First-principles data

Q: What does HSE06 give for KSeO4 (P-1)?
A: The cell volume (12 atoms) is 219.2 Å³.

Q: What does MACE-MPA-0 (machine-learned potential) give for Ca2BiTaO6 (P4/mmm)?
A: The volume of the unit cell is 151.9 Å³ and the number of atoms in the cell is 10.

Task: estimate the PBEsol result for In5AgY6 (Cmmm).
Answer: volume of the unit cell (Z = 2) 603.4 Å³ and volume per atom 25.14 Å³

Task: estimate the r2SCAN result for CaCu5-type LaCu5 (P6/mmm).
Answer: unit cell volume 93.24 Å³, number of formula units Z 1 and volume per atom 15.54 Å³

Task: estimate the SevenNet-0 (machine-learned potential) result for Co3Zr3GeSi2 (P-62m).
Answer: unit-cell volume 136.7 Å³ and number of atoms in the cell 9

Q: What does PBEsol give for GeSnSe2 (P4/mmm)?
A: The unit cell volume (4 atoms) is 96.02 Å³ and the volume per atom is 24.00 Å³.

Q: What does rev-vdW-DF2 give for As2S7 (P-1)?
A: The cell volume V is 424.4 Å³, the number of atoms in the cell is 18 and the volume per atom is 23.58 Å³.

Q: What does r2SCAN+SOC give for titanium(IV) phosphide (Pnma)?
A: The conventional cell volume is 455.4 Å³ and the number of atoms in the cell is 28.

Q: What does PBEsol give for La2NAs (P4/mmm)?
A: The conventional cell volume is 95.13 Å³ and the number of formula units Z is 1.

Q: What does r2SCAN give for CsCl-type GdAl (Pm-3m)?
A: The conventional cell volume is 48.00 Å³, the number of atoms in the cell is 2 and the volume per atom is 24.00 Å³.

Task: estimate the PBEsol result for GePb4 (R-3m).
Answer: unit cell volume (hexagonal axes, Z = 6) 1118 Å³

Q: What does PBEsol give for Pt4Sr2Si3 (I-4m2)?
A: The volume of the conventional unit cell (Z = 2) is 343.0 Å³ and the volume per atom is 19.06 Å³.

Task: estimate the r2SCAN result for MnNbO4 (P-421m).
Answer: volume of the unit cell 133.7 Å³ and number of atoms in the cell 12

Task: estimate the r2SCAN result for Fe6MgGe4 (R-3m).
Answer: cell volume V (hexagonal axes, 33 atoms) 447.5 Å³ and volume per atom 13.56 Å³

Task: estimate the PBEsol result for NbTiCN (R3m).
Answer: volume of the unit cell (hexagonal axes, 12 atoms) 122.5 Å³

Task: estimate the TM result for GaPd2Zr (Fm-3m).
Answer: cell volume 260.4 Å³ and number of atoms in the cell 16

Q: What does r2SCAN+D3(BJ) give for ZrSeTe (P63mc)?
A: The unit cell volume is 171.0 Å³ and the number of atoms in the cell is 6.

Q: What does r2SCAN+U+rVV10 give for Fe2CsCl8 (C2/m)?
A: The unit cell volume (22 atoms) is 670.6 Å³.

Q: What does PBEsol give for Al6Cu2Co2RhPdHf6 (P-6)?
A: The unit-cell volume (18 atoms) is 285.1 Å³ and the volume per atom is 15.84 Å³.

Q: What does PBEsol give for 3R-copper aluminum oxide?
A: The volume of the conventional unit cell (hexagonal axes, Z = 3) is 119.1 Å³.

Task: estimate the r2SCAN+rVV10 result for TmPd2Sn (Fm-3m).
Answer: unit-cell volume (16 atoms) 294.1 Å³

Q: What does SevenNet-0+D3(BJ) (machine-learned potential) give for CdAsO2Cl (P21/m)?
A: The unit-cell volume (10 atoms) is 170.5 Å³ and the volume per atom is 17.05 Å³.

Task: estimate the WC result for Zn3Mg3S4Se2 (P3m1).
Answer: unit cell volume (Z = 1) 263.3 Å³

Q: What does r2SCAN+D3(BJ) give for Fr2Ga2Bi2O (C2/m)?
A: The volume of the conventional unit cell (14 atoms) is 458.9 Å³.